Computed values

| Formula | Symmetry | Method | Density [g/cm³] | Energy relative to competing phases [meV per atom] | Cohesive energy [eV per atom] |
|---|---|---|---|---|---|
| Na2NiCoO4 (sodium nickel cobalt oxide) | Imma | DFT-r2SCAN | 5.05 | 38 | 4.32 |